{"compound": "Tl2PaSb2Se6", "space_group": "C2/m", "method": "r2SCAN+rVV10", "mean Tl Bader volume [Å3]": 31.8, "mean Pa Bader volume [Å3]": 21.8, "mean Sb Bader volume [Å3]": 22.2, "mean Se Bader volume [Å3]": 34.1}
{"compound": "ordered Pb2SnSe1.5Te1.5", "space_group": "P1", "system": "neutral Te antisite on the Se site (site 2 of 3), 24-atom simulation cell, with respect to the elemental phases", "method": "HSE06", "remark": "doubtful: it includes the strain energy of another functional's geometry", "defect formation energy [eV]": 0.38}
{"compound": "γ-C2S", "system": "interstitial Si, growth conditions most conducive to defect formation", "method": "r2SCAN with HSE06 band edges", "remark": "further charges may be stable", "formation energy with the Fermi level at midgap [eV]": 2.93}
{"compound": "R32 Ni3Se2(10-11) on P-4m2 InGaP2(100) [zincblende (110)]", "method": "r2SCAN+rVV10 with HSE06 band edges", "remark": "this method failed a lab check: a barrier's change between two metals on one substrate", "electron injection barrier [eV]": 0.60, "hole injection barrier [eV]": 1.18}
{"compound": "Ba3TiTa2O9", "space_group": "P-1", "method": "r2SCAN+U", "abs(m_spin) on Ti (SOC) [μB]": 1.07}
{"compound": "PbF4", "space_group": "I4/mmm", "system": "(001) surface, ending in F over PbF2", "method": "r2SCAN+rVV10", "outward shift δz of outer F atoms with respect to mid-slab [Å]": -0.02}
{"compound": "zinc-blende magnesium selenide", "space_group": "F-43m", "method": "MS2", "calculated E_g^dir [eV]": 3.384, "experiment": "band gap = 4.05 eV (zinc blende, 300 K)"}
{"compound": "InGa3AsSb3", "space_group": "Cm", "system": "at 3 GPa", "method": "HSE06", "density of electronic states g(E) within roughly 0.2 eV on either side of the Fermi level [states/eV per atom]": 0.334}
{"compound": "silver lanthanum molybdate (LaAgMo2O8)", "space_group": "I-4", "system": "conduction-band electrons", "method": "HSE06 + spin-orbit coupling", "Seebeck coefficient α for a doping density of 1e+18/cm³ at 900 K [μV K⁻¹]": -736, "Seebeck coefficient α for a doping density of 1e+19/cm³ at 900 K [μV K⁻¹]": -537, "Seebeck coefficient α for a doping density of 1e+20/cm³ at 900 K [μV K⁻¹]": -339, "Seebeck coefficient α for a doping density of 1e+21/cm³ at 900 K [μV K⁻¹]": -148}
{"compound": "W2Ge", "space_group": "P-31m", "method": "LDA", "density of electronic states g(E) within roughly 0.2 eV on either side of the Fermi level [states/eV per atom]": 0.497}
{"compound": "Y2HfS5", "space_group": "Pnma", "method": "r2SCAN", "E_f [eV/atom]": -2.17}
{"compound": "ordered ScMg0.25Zn0.75", "space_group": "R-3m", "method": "r2SCAN", "optical dielectric constant (real part, 633 nm)": 1.3, "imaginary part of the relative permittivity at 633 nm": 18}
{"compound": "ordered Rb1.5Cs0.5AgBi", "space_group": "Pm", "method": "PBEsol", "average volume per atom [A^3/atom]": 39.3}
{"compound": "NaTcH2Cl8", "space_group": "C2/m", "method": "r2SCAN", "MFA critical temperature T_c [K]": 172, "asymptotic Curie temperature [K]": 172}
{"compound": "kyanite (Al2SiO5)", "system": "Al antisite on the Si site, on the 2i (0.31, 0.29, 0.67) site", "method": "r2SCAN with HSE06 band edges", "remark": "further charges may be stable", "ε(-/0) − E_v [eV]": 1.98, "E_c − ε(-/0) [eV]": 5.72}
{"compound": "Au2Sb3Xe2F19", "space_group": "P-1", "method": "r2SCAN+rVV10", "d_NN(Sb–F) [Å]": 1.87, "d_NN(Au–F) [Å]": 2.05, "d_NN(Au–Xe) [Å]": 2.62}